Simulation summary

Q: What does rev-vdW-DF2 give for ScTe3 in P21/m?
A: The cell volume V (8 atoms) is 234.2 Å³.

Q: What does LDA give for Mn$_6$GaPdN$_2$ in Fm$\bar{3}$m?
A: The cell volume V is 402.2 Å³ and the number of atoms in the cell is 40.

Task: estimate the r2SCAN result for Ir$_2$NiCuAl$_4$ in Amm2.
Answer: cell volume V 207.3 Å³ and number of atoms in the cell 16

Q: What does TM give for WTaCu$_2$ in P$\bar{6}$m2?
A: The cell volume V is 57.96 Å³, the number of formula units Z is 1 and the volume per atom is 14.49 Å³.